With r2SCAN with HSE06 band edges, we obtain for β-potassium carbonate (remark: only lower bounds) an n-type doping limit (E_CBM − E_F) of 0.81 eV.